Calculated properties

Co9 Hf2 Zr1 in R3̄m, #166 by r²SCAN+DMFT at 600 K with a fixed double counting -> relative resistivity variation (assumed scattering rate 1/τ → 0.1/τ) 64 %
Co1 Ge1 Lu1 in P6̄2m, #189, double counting: fixed, bands: r2scan, kelvin: 600 by r²SCAN+DMFT at 600 K with a fixed double counting -> relative resistivity variation (assumed scattering rate 1/τ → 0.1/τ) 67 %